Computed values

Task: estimate the SevenNet-0 (machine-learned potential) result for ScZnTlC2 (space group P-4m2).
Answer: volume of the conventional unit cell (5 atoms) 81.25 Å³ and volume per atom 16.25 Å³

Task: estimate the DFT (LDA) result for RbCs2TeH (space group P4/mmm).
Answer: volume of the unit cell (5 atoms) 174.3 Å³

Task: estimate the DFT (r2SCAN) result for As2S4Sr (space group P1).
Answer: unit cell volume (Z = 1) 184.9 Å³ and volume per atom 26.42 Å³

Task: estimate the DFT (PBEsol) result for B2C2Sr (space group I4/mcm).
Answer: conventional cell volume 232.4 Å³, number of atoms in the cell 20 and volume per atom 11.62 Å³

Q: What does hybrid DFT (HSE06) give for C3Ca4Fe4NP4 (space group I4mm)?
A: The unit-cell volume is 468.5 Å³ and the number of formula units Z is 2.

Q: What does r2SCAN+rVV10 give for Ga2S2Te (space group I41md)?
A: The unit cell volume (20 atoms) is 507.0 Å³.

Q: What does rev-vdW-DF2 give for In2AlAs3 (indium aluminum arsenide) (space group I-4m2)?
A: The cell volume is 328.4 Å³ and the number of formula units Z is 2.

Task: estimate the DFT (PBEsol) result for SrCd2C3N6 (space group C2/m).
Answer: cell volume 340.0 Å³ and number of formula units Z 2

Q: What does DFT (r2SCAN) give for the Th-Ni-Pt-Al compound Th3NiPt2Al3 (space group P-62m)?
A: The unit cell volume is 188.1 Å³ and the number of formula units Z is 1.

Task: estimate the DFT (r2SCAN) result for O4SiZr (space group F-43m).
Answer: unit cell volume (24 atoms) 559.8 Å³

Q: What does SevenNet-0 (machine-learned potential) give for MgTaO3 (magnesium tantalum oxide) (space group Pm-3m)?
A: The unit cell volume (Z = 1) is 64.21 Å³.

Q: What does DFT (r2SCAN) give for BaGaSi5 (space group Pnma)?
A: The unit cell volume (Z = 4) is 578.5 Å³ and the volume per atom is 20.66 Å³.

Q: What does DFT (r2SCAN) give for ordered Ta0.5Nb0.5Si (space group R-3m)?
A: The volume of the unit cell (hexagonal axes, 12 atoms) is 203.0 Å³ and the volume per atom is 16.92 Å³.

Task: estimate the DFT (r2SCAN) result for La3Mn2Al3O12 (lanthanum manganese aluminum oxide) (space group R3).
Answer: cell volume V (hexagonal axes, 60 atoms) 641.4 Å³ and volume per atom 10.69 Å³

Q: What does DFT (r2SCAN) give for K2NbVO6 (potassium niobium vanadium oxide) (space group Cm)?
A: The unit cell volume is 270.2 Å³ and the number of atoms in the cell is 20.

Task: estimate the PET-OMAD-S (machine-learned potential) result for ordered In0.75Al0.25As0.25Sb0.75 (space group Pmm2).
Answer: volume of the unit cell (8 atoms) 252.2 Å³

Q: What does r2SCAN+rVV10 give for RhTa13O34 (rhodium tantalum oxide) (space group P-1)?
A: The cell volume is 563.5 Å³ and the number of formula units Z is 1.

Task: estimate the CHGNet 0.3.0 (machine-learned potential) result for Zr2PdSi2 (zirconium palladium silicide) (space group Immm).
Answer: volume of the conventional unit cell 171.4 Å³, number of formula units Z 2 and volume per atom 17.14 Å³

Q: What does DFT (PBEsol) give for AsP3Sn4 (space group Pm-3m)?
A: The unit cell volume is 172.5 Å³ and the number of formula units Z is 1.

Q: What does r2SCAN+U give for BaFe2O4 (space group Ima2)?
A: The cell volume (Z = 4) is 439.9 Å³.

Task: estimate the DFT (r2SCAN) result for GeN4Sc2Zn (space group I-4).
Answer: unit cell volume (16 atoms) 205.6 Å³ and volume per atom 12.85 Å³

Q: What does DFT (LDA) give for Na2AgAuF8 (sodium silver gold fluoride) (space group Fmmm)?
A: The conventional cell volume is 596.8 Å³ and the number of atoms in the cell is 48.

Task: estimate the DFT (r2SCAN) result for the Li-Mg-In compound LiMgIn5 (space group P4/mmm).
Answer: cell volume (Z = 1) 166.9 Å³

Task: estimate the DFT (r2SCAN) result for AgBr3 (silver bromide) (space group R-3m).
Answer: unit cell volume (hexagonal axes) 375.8 Å³ and number of formula units Z 3

Task: estimate the DFT (PBE) result for CuZnSn2O6 (copper zinc tin oxide) (space group R3).
Answer: unit cell volume (hexagonal axes) 354.5 Å³, number of atoms in the cell 30 and volume per atom 11.82 Å³

Q: What does MACE-MPA-0 (machine-learned potential) give for the Ca-Cu-Au-Al compound CaCuAu3Al8 (space group C2/m)?
A: The volume of the unit cell (Z = 2) is 448.3 Å³.

Task: estimate the hybrid DFT (HSE06) result for Ca2MnO6Se (space group I4/m) (remark: not the ground state).
Answer: cell volume V 220.6 Å³ and number of formula units Z 2

Task: estimate the DFT (PBEsol) result for As3CuGe2 (space group Cc).
Answer: conventional cell volume (Z = 4) 523.7 Å³

Task: estimate the hybrid DFT (HSE06) result for BiO6PbSbSr (space group F-43m).
Answer: cell volume V (Z = 4) 608.1 Å³

Task: estimate the DFT (PBEsol) result for BaSrZnO2Br2 (space group Cm).
Answer: unit-cell volume 318.3 Å³ and number of formula units Z 2

Task: estimate the DFT (PBEsol) result for Ga3AlO6 (gallium aluminum oxide) (space group R-3).
Answer: volume of the unit cell (hexagonal axes) 581.4 Å³ and number of formula units Z 6

Task: estimate the DFT (r2SCAN) result for the Mg-Ga-Sn compound Mg6Ga2Sn (space group P-62m).
Answer: unit cell volume 194.9 Å³ and number of atoms in the cell 9